Simulation summary

According to WC, a neutral C vacancy (next to 6 Mo) in NbMo3Al2C2 [P3m1] (32-atom cell) has a mean density of states in a window of roughly ±0.4 eV centred on E_F of 0.472 states/eV per atom.
According to DFT-HSE06, Ag2Sb2MnS6 [No. 12] has a mean density of states in a window of roughly ±0.4 eV centred on E_F of 0.248 states/eV per atom, a spin polarisation of the electronic states near the Fermi level of 4.00 % and a maximum site-projected spin moment of 4.527 Bohr magnetons.